Simulation summary

crystal; symmetry; theory; result
TiIrGe; Ima2; r2SCAN; "nearest neighbours (Ir–Ge) 2.49 Å; nearest neighbours (Ti–Ge) 2.58 Å"
Cr2Mn6Cu3Al8Si10; I4/mmm; r2SCAN, with independent particles; "film's extinction coefficient k at 365 nm 2.38; film's refractive index n at 365 nm 3.93"
CsCl-type NpAs; -; r2SCAN; formation energy -1.02 eV per atom
La2CdIn; Fm-3m; r2SCAN; "absorption of a small sphere in water (400 to 700 nm) 19 μm²/μm³; absorption of a small sphere in water (700 to 1350 nm) 5.1 μm²/μm³"